First-principles data

crystal, symmetry, case, functional, remark, result, experiment
Ac2Cu, I4/mmm, -, DFT (PBE), -, volume 33.6 Å³ per atom, -
RuP2, Immm, -, MACE-MPA-0 (machine-learned potential), -, formation energy -0.23 eV per atom, -
monoclinic BaCO3, -, -, DFT (r2SCAN), -, density 4.18 g/cm³; energy above competing phases 15 meV/atom; cohesive energy 6.07 eV/atom, BaCO3 (Pnma): density 4.308 g/cm³
perovskite CaSnO3, -, -, DFT (r2SCAN), -, magnetic moment 0.00 μB per atom, -
NiTcO3, R32, -, r2SCAN+U, -, magnetisation 0.00 T; lead of parallel spins over the best other order -159 meV per magnetic atom, -
Hf4Zr2CS5, Cm, -, MACE-MPA-0 (machine-learned potential), doubtful: this method may have relaxed the cell to another structure than the given one, lowest optical phonon at the zone centre (negative if imaginary) 48.56 cm⁻¹, -
GaBP2, R3m, +4.5% uniaxial strain along [11-20], PET-MAD-S 1.6 (machine-learned potential), -, "energy relative to the unstrained cell 16.84 meV/atom; uniaxial stress, positive in tension 7.500 GPa", -
wurtzite AlN, -, at a pressure of 6 GPa, DFT (PBEsol), -, calculated smallest direct gap 4.308 eV, "AlN (2H, P63mc) at ambient pressure: band gap 6.2 eV (direct)"